First-principles data

r2SCAN with HSE06 band edges run on Ca5Al2P6 (Pbam), Si on P's site, site 4h at 0.01 0.41 0.5 finished: emission FWHM at 300 K for hole capture in charge state -1 = 0.27 eV
r2SCAN run on Y5B (P6_3/mmc) finished: formation enthalpy = 0.10 eV/atom
r2SCAN run on SiO2 (I-42d) finished: non-SOC r2SCAN band gap = 6.56 eV; vs measured: SiO2 (phase not stated): band gap = 9.0 eV (300 K)
r2SCAN with HSE06 band edges run on Zr(PO4)F (C2/c), native F interstitial (F_i) finished: acceptor ionization energy (0/-1) = 0.93 eV, E_CBM - E(0/-1) = 5.20 eV
r2SCAN run on amorphous Hf43Al31Y15La11 oxynitride with 24% N (remark: a learned potential made the glass) finished: zero-frequency dielectric constant = 18.088
r2SCAN run on Ga5NPAs3 (Cm) finished: atomic volume = 19.5 Å^3/atom
r2SCAN+rVV10 with HSE06 band edges run on monolayer WSe2 on Zr(0001) (remark: this method failed a lab check: a barrier's change between two contacts, against spectra) finished: Schottky barrier to the conduction band = 0.594 eV, Schottky barrier to the valence band = 1.155 eV
r2SCAN+rVV10 run on ordered CaSn0.5Ge0.5Se2 (P2/m) finished: elastic shear modulus = 34.4 GPa, E = 85.7 GPa, lateral contraction ratio ν = 0.25, calculated density = 4.77 g/cm³, B = 56.1 GPa, A^U = 1.2